First-principles data

* cubic Ta3Al2C (P4_132): DFT (r2SCAN) unit cell volume (24 atoms) 351.6 Å³, volume per atom 14.65 Å³
* tetragonal Sn3PbSe3S (P4/mmm): r2SCAN+SOC unit cell volume 215.3 Å³, number of atoms in the cell 8, volume per atom 26.91 Å³
* tetragonal MgGaAlSe4 (I-4): r2SCAN+rVV10 unit cell volume 351.0 Å³, number of atoms in the cell 14
* tetragonal TiFe2AlO6 (P4/mmm): SevenNet-l3i5 (machine-learned potential) unit cell volume 109.3 Å³, number of atoms in the cell 10
* monoclinic Li2Cu2NpTe4 (C2/m): r2SCAN+rVV10 unit cell volume 456.5 Å³, number of atoms in the cell 18
* hexagonal NiAuIn (P6_3/mmc): MACE-MPA-0 (machine-learned potential) unit cell volume 103.3 Å³, number of atoms in the cell 6, volume per atom 17.21 Å³
* cubic BaCa3S4 (Pm-3m): AM05 unit cell volume 205.3 Å³, number of formula units Z 1
* beta-MoSi2 (P6_222): DFT (r2SCAN) unit cell volume 119.7 Å³, number of atoms in the cell 9, volume per atom 13.30 Å³
* monoclinic ScGaO3 (C2/m): hybrid DFT (HSE06) unit cell volume 235.8 Å³, number of formula units Z 4
* orthorhombic CuPt (Pmma): EAM (force field) unit cell volume (4 atoms) 50.85 Å³
* tetragonal Be5PtTe6 (P-4m2): DFT (r2SCAN) unit cell volume (Z = 2) 558.5 Å³
* orthorhombic NbCuSiSb (Pmmn): r2SCAN+rVV10 unit cell volume (Z = 20) 1315 Å³